At the GFN1-xTB (tight binding) level, ordered Ge₀.₇₅Si₀.₂₅ (P3̄m1) shows a unit cell volume of 189.9 Å³ and a number of atoms in the cell of 8.